DFT results

| formula | symmetry | case | functional | result |
|---|---|---|---|---|
| La2PdZn3Ga4 | P-4m2 | - | r²SCAN | bulk modulus 85 GPa |
| cubic FeZn4Zr | #216 | Cr on the Fe site, 1 in 4 | PET-OMat-S (machine-learned potential) | substitution energy 0.08 eV |
| B2 LuRh | - | - | r²SCAN | calculated band gap 0.00 eV |
| tetragonal BeCl4Cu2 | #121 | - | r²SCAN | mean electron effective mass 0.38 electron masses |